Calculated properties

Within optPBE-vdW, Ti3VCo4 [#123] is found to have a volume of the unit cell (8 atoms) of 104.1 Å³.

HfZrBiP [P-6m2] was studied in DFT-r2SCAN, where its volume of the unit cell equals 173.0 Å³ and its number of formula units Z equals 2.

pyrite-type iridium(IV) oxide was studied in PET-OMAD-S (machine-learned potential), where its unit-cell volume equals 114.5 Å³ and its number of atoms in the cell equals 12.

fluorite-type cobalt disilicide [#225] was studied in r2SCAN+rVV10, where its volume of the unit cell equals 149.4 Å³ and its number of atoms in the cell equals 12.